Simulation summary

With r2SCAN+rVV10, we obtain for Gd2CCl2 in P3m1 a volume of the unit cell (5 atoms) of 111.2 Å³. With hybrid DFT (HSE06), we obtain for MgGeAs2 in Pna21 a unit-cell volume of 396.6 Å³ and a number of atoms in the cell of 16. Calculations on SnSi5Ge6 in Pmm2 with DFT (LDA) yield a unit-cell volume of 258.6 Å³ and a number of formula units Z of 1. With PET-MAD-S 1.6 (machine-learned potential), we obtain for LiCuCl2 in P4/mmm a conventional cell volume of 66.12 Å³ and a number of formula units Z of 1.